Rb₂ThBr₆ [P2₁/c] | r2SCAN+rVV10 | net moment: 0.00 μB/formula unit
NiFe [P-6m2] | PW91 | magnetic moment per formula unit: 3.15 μB
Al₂BP₃O₁₂ [P6₃/m] | r2SCANh | total spin moment: 0.00 μB per formula unit
CaAlSiO4(OH) [P212121] | r²SCAN | total spin moment per formula unit: 0.00 μB
Y₂Zn₃P₄ [P6₃/mmc] | r²SCAN | net moment: 0.00 μB/formula unit
Bi₂TeO₆ [P2₁2₁2₁] | HSEsol | total magnetization per formula unit: 0.00 Bohr magnetons
Ag₇MnTiV₇O₈F₃₂ [P1] | HSEsol (remark: the magnetic order is undecided) | total spin moment per formula unit: 5.00 μB
VWMo [Fmm2] | r²SCAN | magnetic moment: 0.00 μB/formula unit
IrCuB [Fdd2] | r²SCAN | total spin moment: 0.00 μB per formula unit
Zn₁₀Si₉As₁₂P₄Te₄ [I-4] | r2SCANh | magnetic moment per formula unit: 0.00 μB
Na2LiTiF6 [P21/c] | r2SCAN+U | magnetic moment: 1.0 μB per formula unit
Tl2ThCl6 [P21/c] | r2SCAN+rVV10 | net moment per formula unit: 0.00 μB
InI [Fm-3m] | r²SCAN | total spin moment: 0.00 μB per formula unit
YInS₂ [R-3m] | r2SCAN+rVV10 | magnetic moment: 0.00 μB per formula unit
Li2Tl2PuSe4 [C2/m] | r2SCAN+rVV10 | total spin moment: 0.00 μB/formula unit
FePdNi4 [C2/m] | HSEsol | magnetic moment: 6.90 μB/formula unit
LaYV2O8 [I-4m2] | r²SCAN | net magnetic moment: 0.00 μB/formula unit
MgMn2Ga2Si [P4mm] | r2SCAN+rVV10 | magnetic moment: 0.00 μB per formula unit
MgHf₂Co₂CuSb₃ [P3m1] | r²SCAN | total magnetization per formula unit: 0.00 Bohr magnetons
UAlGe₂ [P4/mmm] | r²SCAN | total moment μ_tot: 0.00 μB per formula unit
La4BiTe3 [I4/mmm] | r²SCAN | total magnetic moment: 0.00 μB per formula unit
Te₃SO₁₂ [P-1] | r²SCAN | net magnetic moment: 0.00 μB per formula unit
Ir₃₂ZnAl₃₁ [R3m] | r²SCAN | magnetic moment per formula unit: 0.00 μB
BaYCo₂O₅ [P1] | r2SCAN+U | magnetic moment: 0.61 μB/formula unit